{"compound": "MnCo3", "space_group": "P4/mmm", "method": "G0W0@PBEsol", "τe at 2 eV (G₀W₀, PBEsol starting point) [fs]": 3.3, "electron λ_inel (2 eV, G₀W₀ on PBEsol) [nm]": 1.1, "electron λ_inel (5 eV, G₀W₀ on PBEsol) [nm]": 1.1, "PBEsol+G0W0 quasiparticle lifetime of holes 2 eV below the Fermi level [fs]": 2.9, "hole inelastic mean free path at 2 eV (G0W0 on top of PBEsol) [nm]": 0.5, "IMFP of majority-spin electrons relative to minority-spin electrons at 2 eV (single-shot GW, PBEsol orbitals)": 17.5}